First-principles data

Ba2PdPoO6 (space group Fm-3m); r2SCAN with spin–orbit coupling; VB spin splitting: 0.00 meV; spin-splitting coefficient αVB: 0.00 eV Å; SOC-induced conduction-band spin splitting: 0.00 meV; linear spin-splitting coefficient of the conduction band: 0.00 eV Å
CsCmW2O8 (space group C2/c); DFT (r2SCAN); W 5d orbital occupancy per atom: 3.1; W 5d-band center vs. VBM (occupied states): -4.14 eV; O 2p orbital occupancy per atom: 4.8; O 2p-band center vs. VBM (occupied states): -2.48 eV
LaRuAl4Si2 (space group P4/mmm); DFT (r2SCAN); 400–700 nm absorption cross section per volume of a sphere in water in the small-particle limit: 14 μm²/μm³; 700–1350 nm absorption cross section per volume of a sphere in water in the small-particle limit: 4.5 μm²/μm³
MgGa6Al3 (space group P21/m); DFT (r2SCAN); elastic tensor component C44: 19.7 GPa; elastic tensor component C55: 10.3 GPa; elastic tensor component C66: 13.3 GPa; elastic tensor component C15: 3.8 GPa; elastic tensor component C25: -0.9 GPa; elastic tensor component C35: -0.5 GPa
PtTiS4 (space group C2/m); r2SCAN+rVV10; cohesive energy per atom with spin-orbit coupling (SOC): 4.68 eV/atom
Ba2MgAsP (space group Cmc21); r2SCAN+rVV10; zz component of the Mg electric-field-gradient tensor in its principal axis system: -0.70 ×10²¹ V/m²; Mg-site field-gradient asymmetry parameter: 0.74; magnitude of e²qQ/h at the Mg site: 3.36 MHz; Mg NQR frequency ν_NQR (highest line): 0.928 MHz; zz component of the As electric-field-gradient tensor in its principal axis system: -5.44 ×10²¹ V/m²; As-site field-gradient asymmetry parameter: 0.38
Ra4Mg4Sb3PH4 (space group P3m1); DFT (r2SCAN); alloy formation enthalpy from the P3m1 parent compounds RaMgPH and RaMgSbH: 5.419 meV per atom
trirutile Ta2VO6, substitutional cobalt on the tantalum site, 1 of 8 replaced; r2SCAN+rVV10 (remark: not the ground state); ΔE_sub: 3.70 eV
BaMn2P2 (space group I4/mmm); PBE0; ΔHf: -1.04 eV/atom
CsK2PdF5 (space group P4/mbm), holes; HSE06 with spin–orbit coupling (remark: The holes are so heavy that they may hop rather than move in bands, which the calculation assumes); Seebeck coefficient S at T = 300 K and doping concentration 1e+18 cm⁻³: 799 μV K⁻¹; Seebeck coefficient S at T = 300 K and doping concentration 1e+19 cm⁻³: 600 μV K⁻¹; Seebeck coefficient S at T = 300 K and doping concentration 1e+20 cm⁻³: 402 μV K⁻¹; Seebeck coefficient S at T = 300 K and doping concentration 1e+21 cm⁻³: 203 μV K⁻¹
HfPd6Ge (space group Cmmm); DFT (r2SCAN); bulk resistivity times mean free path along the axis where the product is largest: 35.1 ×10⁻¹⁶ Ω m²
CuAu(101) on LaAlO3(11−20) (rhombohedral perovskite structure); r2SCAN+rVV10; interlayer distance at the interface: 2.15 Å
PbLaAuSeTe2 (space group Cmcm); PET-OMAD-S (machine-learned potential); arithmetic mean of the Voigt and Reuss shear moduli: 19.45 GPa; E_VRH: 51.25 GPa; VRH Poisson's ratio: 0.317; polycrystalline longitudinal sound velocity: 2.914 km/s; speed of sound (shear waves, polycrystal): 1.508 km/s; Debye temperature ΘD from the average sound velocity: 164.8 K
CoZnSi (space group P21/m); DFT (r2SCAN); lowest q = 0 optical phonon frequency ν_opt (minus sign if imaginary): 114.0 cm^-1
MgGa2Te3Se (space group P1); DFT (r2SCAN); powder SHG coefficient: 51.8 pm/V; maximum SHG coefficient d for parallel pump and harmonic polarizations: 81.2 pm/V; Miller's delta: 0.204 pm/V
non-crystalline La18.18Si18.18O63.64 (at.%), substitutional tin on the silicon site; hybrid DFT (HSE06) (remark: this method failed its lab check; a learned potential made the glass); site-to-site standard deviation of the ε(0/-1) transition level relative to the valence band maximum: 0.54 eV; site-to-site standard deviation of the ε(-1/-2) transition level relative to the valence band maximum: 0.48 eV; site-to-site standard deviation of the ε(0/-2) transition level relative to the valence band maximum: 0.48 eV